DFT results

the cesium selenide Cs2Se5 (#19) was studied in r²SCAN+rVV10, where its slope of Eg versus pressure equals -51.4 meV/GPa, its theoretical volumetric deformation potential of the energy gap equals 0.72 eV, its theoretical V(∂Eg^dir/∂V) equals 0.72 eV and its bulk modulus under hydrostatic loading equals 13.9 GPa.

Within r²SCAN, the lanthanum cerium mercury oxide LaCeHgO2 (#107) is found to have an ε2^inter(0.5 eV) of 31, an ε2^inter(0.75 eV) of 23, an ε2^inter(1 eV) of 13, an ε2^inter(1.25 eV) of 7.0, an ε2^inter(1.5 eV) of 4.1 and an ε2^inter(2 eV) of 3.9.

Within BLYP, the titanium cobalt silicide TiCo2Si6 (#164) is found to have a theoretical energy gap of 0.00 eV.

Within r²SCAN+U, VInCl2F (#123) is found to have a valence-band hole effective mass within the ab plane of 10 m₀ and an effective mass of holes in the c direction of 8.5 m₀.

Si4GeC3 (#215) was studied in LAK (remark: doubtful: it includes the strain energy of another functional's geometry), where its enthalpy of mixing ΔH_mix from the F-43m end members SiC and SiGe equals 472.8 meV atom⁻¹.

the Ba-Au-Bi compound BaAu3Bi (#12) was studied in r²SCAN+rVV10, where its plasma frequency equals 3.90 eV, its Fermi-surface rms average of vF equals 7.02 ×10⁵ m/s, its λ × ρ0 equals 24.9 ×10⁻¹⁶ Ω m², its lowest plasma frequency ωp equals 1.81 eV, its ωp,max equals 5.00 eV and its resistivity–mean free path product along the best axis equals 16.4 ×10⁻¹⁶ Ω m².

A native O interstitial (O_i) in cubic SnBaO3 was studied in r²SCAN with HSE06 band edges, where its donor level (+/0) above Ev equals 0.72 eV and its donor level (+/0) below Ec equals 1.79 eV.

Within r²SCAN, YBi2F11 (Ibam) is found to have an orbital-resolved DOS at EF for Y 4d (eV⁻¹ per Y atom) of 0.025, an orbital-resolved DOS at EF for Bi 6s (eV⁻¹ per Bi atom) of 0.15, an orbital-resolved DOS at EF for Bi 6p (eV⁻¹ per Bi atom) of 0.009 and an orbital-resolved DOS at EF for F 2p (eV⁻¹ per F atom) of 0.046.

Within r²SCAN, the Ca-Ir-Ga-Sn compound Ca2Ir4Ga3Sn (#115) is found to have an EFG Vzz (Ca) of 0.31 ×10²¹ V/m², a ηQ(Ca) of 0.34, a size of the Ca NMR quadrupolar coupling CQ of 0.308 MHz, a highest pure quadrupole resonance frequency of calcium of 0.065 MHz, an EFG Vzz (Sn) of -4.13 ×10²¹ V/m² and a ηQ(Sn) of 0.00.

the Cu-Au-Zn compound Cu6AuZn12 (#148) was studied in r²SCAN, where its plasma frequency equals 8.29 eV, its Fermi-surface rms average of vF equals 12.3 ×10⁵ m/s, its λ × ρ0 equals 9.09 ×10⁻¹⁶ Ω m², its lowest plasma frequency ωp equals 8.12 eV, its ωp,max equals 8.63 eV and its resistivity–mean free path product along the best axis equals 8.48 ×10⁻¹⁶ Ω m².

Within r²SCAN, the V-Ni compound V5Ni (#65) is found to have an atomic volume of 12.8 A^3/atom.

Within Boltzmann equation in r²SCAN, Al2GeS (#122) is found to have an off-diagonal fraction κOD/κL at 300 K (BTE, r2SCAN) of 1.50 %, a κL,max/κL,min at 300 K (r2SCAN, BTE) of 1.06, a 300 K lattice thermal conductivity (LTC) in the lowest-κ direction from r2SCAN Boltzmann transport calculations of 16.35 W/(m·K), an average frequency-normalised phonon linewidth at 300 K (Boltzmann transport, r2SCAN) of 0.71 % and an average κL at 300 K (BTE, r2SCAN) of 16.70 W/(m·K).

Within revPBE, calcite-type FeBO3 is found to have an E_form of -1.65 eV/atom.

the Ca-Pt-In-Al compound Ca2Pt3InAl4 (#115) was studied in rev-vdW-DF2 (remark: doubtful: it includes the strain energy of another functional's geometry), where its E_form equals -0.82 eV/atom.

Ti2Mn2RhIrSi2 (P-4m2) was studied in r²SCAN, where its cohesive energy per atom with spin-orbit coupling (SOC) equals 5.31 eV/atom.

Within r²SCAN, SrNb2O6 (P-31m) is found to have an electron eff. mass (ab plane) of 3.9 m₀ and an electron effective mass along the c axis of 15 m₀.

the iron vanadium telluride FeVTe3 (#11) was studied in HSE06, where its theoretical energy gap equals 0.00 eV.

Within r²SCAN, the chromium nitride Cr2N (#162) is found to have an elastic compliance sum S11 + S12 at 0 K of 3.21 1/TPa, an elastic compliance S13 at 0 K of -1.08 1/TPa and an elastic compliance S33 at 0 K of 3.86 1/TPa.

Within r²SCAN with HSE06 band edges, Cl on the O site (Cl_O) in schafarzikite-type ZnSb2O4 (Wyckoff position 8h (0.14, 0.4, 0), at the chemical potential limit most favourable to the defect) is found to have a charge-state +1 formation energy (EF at the VB maximum) of -1.17 eV and a charge-state -1 formation energy (EF at the VB maximum) of 5.08 eV.

the sodium indium oxide NaInO2 (#166) was studied in r²SCAN, where its shear modulus G equals 63.6 GPa, its E-modulus equals 159 GPa, its negative ratio of transverse to axial strain equals 0.25, its mass per unit volume equals 5.70 g/cm^3, its bulk modulus under hydrostatic loading equals 102 GPa and its AU equals 0.43.

the RbF (100) (Fm-3m)/BaTiO3 (11-20) (R3m) heterojunction was studied in r²SCAN+rVV10 with HSE06 band edges, where its Ev(RbF) - Ev(BaTiO3) equals -2.16 eV and its Ec(RbF) - Ec(BaTiO3) equals 1.92 eV.

Within r²SCAN, the (1 1 0) surface of vanadium gold sulfide V2AuS4 (#44) (6.1-Å-thick slab) is found to have an average nearest-neighbor distance ⟨dNN⟩ of 2.253 Å, a height difference between the highest and lowest nuclei in the film of 5.203 Å and a minimum interatomic distance of 2.135 Å.

C2/m MgV2O6(001) on P42/m PdS(110) was studied in r²SCAN+rVV10 with HSE06 band edges, where its Ev(MgV2O6) - Ev(PdS) equals -1.02 eV and its Ec(MgV2O6) - Ec(PdS) equals 2.08 eV.

A 2D form of Mo3W2S5Se5 (#8) (1L nanosheet) was studied in rVV10, where its cleaving energy equals 0.46 J/m2.

Within PET-OMat-S (machine-learned potential), BeGePAs (#24) is found to have a lowest optical phonon frequency at Γ (imaginary shown as negative) of 112.6 cm^-1, an average κL at 300 K of 37.04 W/(m·K) and an isotropic average of the lattice thermal conductivity tensor at 300 K in the absence of isotopic disorder of 40.76 W/(m·K).

Within r²SCAN+rVV10, Ba4As2S (#122) is found to have a specific heat at constant volume at 298 K of 0.233 J/(g K).

PdCs2Br2Cl2 (#65) was studied in r²SCAN+rVV10, where its atomic volume equals 37.9 A^3/atom.

The (100) surface of Mg5Zn (P4/mmm) (ending in half a plane of Mg2Zn over 3 Mg) was studied in r²SCAN, where its work function Φ equals 3.77 eV.

the cesium rubidium telluride CsRbTe (#189) was studied in PBEsol, where its mass per unit volume equals 4.07 g/cm^3.

Within r²SCAN+rVV10, Li2InAlTe4 (I-4) is found to have an E_hull of 0.0 meV atom⁻¹, a cohesive energy of 3.24 eV/atom, a mass per unit volume of 4.44 g/cm^3 and a formation energy E_f calculated with spin–orbit coupling (SOC) of -0.780 eV/atom.

the Mg-Pt-Al compound MgPt2Al (#225) was studied in r²SCAN, where its theoretical Eg^SOC equals 0.00 eV.

Within an optimally tuned hybrid, KSi2P3 (#15) (r²SCAN-relaxed geometry) is found to have a theoretical energy gap of 1.96 eV.